Formula  Symmetry  Method  Result
Mn6BP  C2, no. 5  DFT-r2SCAN  unit cell volume (32 atoms) 371.2 Å³
TiNbCSi  R3m, no. 160  DFT-PBEsol  conventional cell volume (hexagonal axes, Z = 3) 159.8 Å³; volume per atom 13.31 Å³